Computed values

Within a learned potential, harmonic, at constant volume, without any electrons' part, on a structure that the potential relaxed and DFT didn't, InGeSb (P3, #143) is found to have a MLIP harmonic CV(298 K) of 71.1 J/(mol K).
Ti4N5 (I4/m, #87) was studied in a learned potential, harmonic, at constant volume, without any electrons' part, on a structure that the potential relaxed and DFT didn't, where its MLIP harmonic CV(298 K) equals 160.2 J/(mol K).
Within a learned potential, harmonic, at constant volume, on a structure that the potential relaxed and DFT didn't, Na3B7O12 (F-43c, #219) is found to have a MLIP harmonic CV(298 K) of 295 J/(mol K).
Within PET-MAD, harmonic, at constant volume, on a structure that the potential relaxed and DFT didn't, Hf2CO2 (P21/m, #11) is found to have a MLIP harmonic CV(298 K) of 94.5 J/(mol K).
Within a learned potential, harmonic, at constant volume, without any electrons' part, on a structure that the potential relaxed and DFT didn't, MgTi2O5 (Cc) is found to have a MLIP harmonic CV(298 K) of 144.0 J/(mol K). In experiments on MgTi2O5 (Cmcm), the heat capacity is 146.86 J/(mol K) (298 K, low-temperature calorimetry).
Within a learned potential, harmonic, at constant volume, without any electrons' part, on a structure that the potential relaxed and DFT didn't, Na11AgAl4F24 (R3) is found to have a MLIP harmonic CV(298 K) of 828 J/(mol K).
CaZn2O3 (Cmc21) was studied in PET-MAD, harmonic, at constant volume, on a structure that the potential relaxed and DFT didn't, where its MLIP harmonic CV(298 K) equals 121.2 J/(mol K).
Within PET-MAD, harmonic, at constant volume, on a structure that the potential relaxed and DFT didn't, Li6TiSi (P4/nmm, #129) is found to have a MLIP harmonic CV(298 K) of 175.2 J/(mol K).
In32Sn7TeS32 (R3, #146) was studied in a learned potential, harmonic, at constant volume, without any electrons' part, on a structure that the potential relaxed and DFT didn't, where its MLIP harmonic CV(298 K) equals 1663 J/(mol K).
Sr3LaO4 (Pm-3m) was studied in a learned potential, harmonic, at constant volume, without any electrons' part, on a structure that the potential relaxed and DFT didn't, where its MLIP harmonic CV(298 K) equals 178.4 J/(mol K).
Within PET-MAD, harmonic, at constant volume, on a structure that the potential relaxed and DFT didn't, Lu2NiO5 (C2/m) is found to have a MLIP harmonic CV(298 K) of 152.0 J/(mol K).
FeGaB (Cmmm, #65) was studied in PET-OMat, harmonic, at constant volume, on a structure that the potential relaxed and DFT didn't, where its MLIP harmonic CV(298 K) equals 59.4 J/(mol K).